Calculated properties

ScCoGa2 [Cmcm]; DFT-r2SCAN; mean Bader charge (Sc) 1.56 e; mean Bader charge (Co) -0.90 e; mean Bader charge (Ga) -0.33 e
Co4Zr2HfAs4 [Pm, No. 6]; DFT-r2SCAN; mean Bader charge (Hf) 1.64 e; mean Bader charge (Zr) 1.57 e; mean Bader charge (Co) -0.16 e; mean Bader charge (As) -1.04 e
Pd2MgCa8 [C2/m, No. 12]; DFT-r2SCAN; mean Bader charge (Ca) 1.10 e; mean Bader charge (Mg) -2.44 e; mean Bader charge (Pd) -3.17 e
NiTi6N3 [P21/m]; DFT-r2SCAN; mean Bader charge (Ni) -1.75 e; mean Bader charge (Ti) 1.25 e; mean Bader charge (N) -1.92 e
Cs2UBr6 [Fm-3m]; r2SCAN+U; mean Bader charge (Cs) 0.88 e; mean Bader charge (U) 2.24 e; mean Bader charge (Br) -0.67 e
Ga2La8Si [C2/m, No. 12]; DFT-r2SCAN; mean Bader charge (La) 0.70 e; mean Bader charge (Ga) -1.78 e; mean Bader charge (Si) -2.00 e
Pb3Li2Cl8 [C2/m, No. 12]; r2SCAN+rVV10; mean Bader charge (Li) 0.91 e; mean Bader charge (Pb) 1.34 e; mean Bader charge (Cl) -0.73 e
Sn2InPt3Y3 [Amm2, No. 38]; DFT-r2SCAN; mean Bader charge (Y) 1.75 e; mean Bader charge (Pt) -1.79 e; mean Bader charge (In) 0.07 e; mean Bader charge (Sn) 0.02 e
Pt12ZrHf3 [P4/mmm, No. 123]; DFT-r2SCAN; mean Bader charge (Hf) 2.01 e; mean Bader charge (Zr) 1.97 e; mean Bader charge (Pt) -0.67 e
WFeRhPt [I-4m2]; DFT-r2SCAN; mean Bader charge (W) 0.98 e; mean Bader charge (Fe) 0.50 e; mean Bader charge (Rh) -0.50 e; mean Bader charge (Pt) -0.99 e
C15H12N2O6 [P-1, No. 2]; r2SCAN+rVV10; mean Bader charge (C) 0.37 e; mean Bader charge (H) 0.09 e; mean Bader charge (O) -0.96 e; mean Bader charge (N) -0.45 e
Ir5Sc2B4 [Fmmm, No. 69]; DFT-r2SCAN; mean Bader charge (Sc) 1.71 e; mean Bader charge (Ir) -0.79 e; mean Bader charge (B) 0.13 e
NaI·2H2O [P-1, No. 2]; r2SCAN+rVV10; mean Bader charge (Na) 0.88 e; mean Bader charge (O) -1.25 e; mean Bader charge (H) 0.59 e; mean Bader charge (I) -0.74 e
ClO2RhF5 [P21/c, No. 14]; r2SCAN+rVV10; mean Bader charge (Rh) 2.04 e; mean Bader charge (Cl) 2.42 e; mean Bader charge (O) -0.86 e; mean Bader charge (F) -0.55 e
MnNa2Ge2Se6 [I4/mcm, No. 140]; r2SCAN+rVV10; mean Bader charge (Na) 0.87 e; mean Bader charge (Mn) 1.13 e; mean Bader charge (Ge) 1.01 e; mean Bader charge (Se) -0.81 e
Li2U3V2O15 [I41/amd]; DFT-r2SCAN; mean Bader charge (Li) 0.92 e; mean Bader charge (U) 3.09 e; mean Bader charge (V) 2.28 e; mean Bader charge (O) -1.04 e